[DFT (r2SCAN)] WBe3N4 (space group P6_3mc, no. 186): cell volume V (16 atoms) = 142.6 Å³, volume per atom = 8.910 Å³
[DFT-LDA] ZnPbTe2 (space group P-4m2, no. 115): cell volume V = 139.3 Å³, number of atoms in the cell = 4, volume per atom = 34.82 Å³
[PET-OMat-S (machine-learned potential)] AlInN2 (space group P3m1, no. 156): cell volume V = 212.1 Å³, number of atoms in the cell = 16
[PET-OMAD-S (machine-learned potential)] CuCsBr2 (space group P4/nmm, no. 129): cell volume V = 239.9 Å³, number of formula units Z = 2
[DFT (r2SCAN)] SnTh2N2Br (space group P4/nmm, no. 129): cell volume V (Z = 2) = 272.4 Å³
[DFT (r2SCAN)] cubic NbNaO3: cell volume V = 61.48 Å³, number of atoms in the cell = 5, volume per atom = 12.30 Å³
[HSE06+D3(BJ)] TiZr2Te6 (space group P-3m1, no. 164): cell volume V (Z = 1) = 239.1 Å³
[PET-OMat-S (machine-learned potential)] Ga2NAs (space group P3m1, no. 156): cell volume V (Z = 1) = 69.37 Å³